Compound  Theory  Unit cell volume [Å³]  Number of atoms in the cell  Volume per atom [Å³]
C40 chromium disilicide  LDA  102.2  9  11.35